DFT results

DFT (PBEsol) run on IrNi4 in I4/m finished: total spin moment = 1.35 μB/formula unit
DFT (r2SCAN) run on Pt4Ga3Ge4 in R-3m finished: total spin moment per formula unit = 0.00 μB
DFT (r2SCAN) run on CaLaO(BO3) in R32 finished: net magnetic moment = 0.00 μB per formula unit
DFT (r2SCAN) run on Ca2ZnGe in Fm-3m finished: total spin moment = 0.00 μB per formula unit
DFT (LDA) run on SmY in P63/mmc (remark: not the ground state) finished: magnetic moment = 6.84 μB per formula unit
DFT (r2SCAN) run on GaF3 in R-3c finished: magnetic moment per formula unit = 0.00 μB
DFT (r2SCAN) run on V2Al in Fmmm (remark: the magnetic order is undecided) finished: magnetic moment per formula unit = 0.00 μB
DFT (LDA) run on VMnIrRh in Pmmm finished: magnetic moment per formula unit = 1.38 μB
r2SCAN+rVV10 run on CsSnBr3 in Imma finished: total spin moment per formula unit = 0.00 μB
DFT (r2SCAN) run on WRu7 in P-6m2 finished: magnetic moment = 0.00 μB per formula unit
DFT (PBEsol) run on CrCo5 in Cmmm (remark: doubtful; another spin order may be lower) finished: net magnetic moment = 3.58 μB/formula unit
DFT (PBEsol) run on Cr5Ir in P4/mmm finished: total spin moment = 0.68 μB per formula unit